Calculated properties

Task: estimate the PBE result for ZrS (P4/nmm, #129).
Answer: magnetic moment per formula unit 0.00 μB